Simulation summary

We ran r2SCAN+SOC on La2CN3Cl (Cmmm) and found that its r2SCAN+SOC band gap is 2.11 eV.
When Tl2BrF3 (C2/m) is calculated with r2SCAN+SOC, the r2SCAN+SOC band gap is 1.93 eV.
When PaNaOSe2 (Cmcm) is calculated with r2SCAN+SOC, the r2SCAN+SOC band gap is 1.01 eV.
When C4H12I5N (C2/c) is calculated with r2SCAN+SOC, the r2SCAN+SOC band gap is 1.30 eV.
When SnCuYSe3 (P21/m) is calculated with r2SCAN+SOC, the r2SCAN+SOC band gap is 1.20 eV.